[r2SCAN meta-GGA] SrPd2Sn2 (No. 11): ħω_p = 4.87 eV, Fermi velocity v_F (rms) = 6.77 ×10⁵ m/s, ρ_0λ product = 14.4 ×10⁻¹⁶ Ω m², lowest Drude plasma frequency = 3.45 eV, maximum plasma frequency = 5.49 eV, figure of merit ρλ along the optimal transport axis = 11.1 ×10⁻¹⁶ Ω m²
[r2SCAN meta-GGA] RuIr7 (No. 225): lowest zone-center optical phonon frequency (negative if imaginary) = 109.0 1/cm
[HSE06 hybrid DFT] BeCd2SSe2 (No. 44): theoretical bandgap = 2.05 eV
[r2SCAN+rVV10] MgSb2Se4 (R-3m): incompressibility = 39 GPa
[HSE06 + spin-orbit coupling] In2Te3 (I41md): S (undoped, 900 K) = -103 uV/K
[r2SCAN+rVV10 shifted to the HSE06 gap] CsTlCuCl4 (No. 11): theoretical energy difference ΔE (absorption onset minus band gap) = 0.03 eV, photon energy at which the direct absorption coefficient reaches 10 μm⁻¹ = 2.10 eV, ideal PCE at 0.5 μm absorber thickness (direct transitions only) = 21.3 %
[r2SCAN+rVV10] Rb4MgBr6 (R-3c): shortest Mg–Br distance = 2.72 Å, shortest Rb–Br distance = 3.33 Å
[HSE06 hybrid DFT] Ca3Cd4ZnO8 (No. 12): theoretical bandgap = 2.44 eV